Calculated properties

crystal	space group	functional	Hill-averaged shear modulus G<sub>H</sub> [GPa]	Young's modulus (Voigt–Reuss–Hill average) [GPa]	Poisson's ratio (Voigt–Reuss–Hill average)	v<sub>L</sub> (polycrystal) [km s⁻¹]	v<sub>t</sub> (polycrystal) [km s⁻¹]	Debye temperature (elastic) [K]
HgIn<sub>2</sub>PbCl<sub>4</sub>	#12	PET-OMAD-S (machine-learned potential)	8.16	21.62	0.324	2.354	1.200	131.0